First-principles data

According to r²SCAN+rVV10, the (001) surface of ordered La3PTe1.5S0.5 (C2/m, no. 12) (a half layer of S termination above La) has a mean tensile surface stress (τ_11 + τ_22)/2 of 0.4 N/m.

According to r²SCAN+rVV10, the (101) surface of Bi-IV (Bi termination above Bi and Bi) has a mean tensile surface stress (τ_11 + τ_22)/2 of 0.5 N/m.

At the r²SCAN level, the (001) surface of SrRh2Ga2 (Fddd, no. 70) (Rh termination above SrGa2) shows a mean tensile surface stress (τ_11 + τ_22)/2 of 0.6 N/m.

At the r²SCAN level, the (0001) surface of rhombohedral BaBiO3 (a half layer of Bi termination above BaO3) shows a mean tensile surface stress (τ_11 + τ_22)/2 of 1.1 N/m.

At the r²SCAN level, the (100) surface of Sr2Ru2Ge2N (C2/m) (ending in half a plane of N over Sr) shows a mean tensile surface stress (τ_11 + τ_22)/2 of 0.5 N/m.

According to r²SCAN, the (100) surface of Pd5ZnSe (P4/mmm, no. 123) (a half layer of Pd2Zn termination above Pd3Se) has a mean tensile surface stress (τ_11 + τ_22)/2 of 1.0 N/m.

At the r²SCAN+rVV10 level, the (110) surface of CdSb2 (Pna2_1, no. 33) (Cd termination above CdSb2) shows a mean tensile surface stress (τ_11 + τ_22)/2 of 0.3 N/m.

According to r²SCAN, the (001) surface of ZrSn2 (Fddd, no. 70) (ZrSn2 termination above ZrSn2) has a mean tensile surface stress (τ_11 + τ_22)/2 of 2.5 N/m.

At the r²SCAN level, the (001) surface of Fe2CuGe2 (Pmma) (ending in half a plane of Cu over Fe) shows a mean tensile surface stress (τ_11 + τ_22)/2 of 0.1 N/m.

According to r²SCAN, the (100) surface of Bi2WO6 (Aea2, no. 41) (a half layer of O termination above O, Bi, W, Bi, O and 4 O) has a mean tensile surface stress (τ_11 + τ_22)/2 of 0.3 N/m.

At the r²SCAN level, the (10-10) surface of Zr (P6_3/mmc, no. 194) (a half layer of Zr termination above Zr) shows a mean tensile surface stress (τ_11 + τ_22)/2 of 1.7 N/m.

At the r²SCAN level, the (010) surface of La3Au4Al2 (C2/m, no. 12) (La3Au4Al2 termination above La3Au4Al2) shows a mean tensile surface stress (τ_11 + τ_22)/2 of 1.2 N/m.

At the r²SCAN level, the (001) surface of TaNiGe (Pnma, no. 62) (Ni termination above Ge) shows a mean tensile surface stress (τ_11 + τ_22)/2 of 2.8 N/m.

At the r²SCAN level, the (110) surface of Ag2MgSnS4 (I-4) (ending in half a plane of AgMg over S) shows a mean tensile surface stress (τ_11 + τ_22)/2 of 0.4 N/m.

According to r²SCAN, the (210) surface of MnAlGe (Pnma, no. 62) (MnAlGe termination above MnAlGe) has a mean tensile surface stress (τ_11 + τ_22)/2 of 1.1 N/m.

According to r²SCAN, the (001) surface of CaY4Ag5 (P4/mmm) (ending in half a plane of Ca over Ag) has a mean tensile surface stress (τ_11 + τ_22)/2 of 0.5 N/m.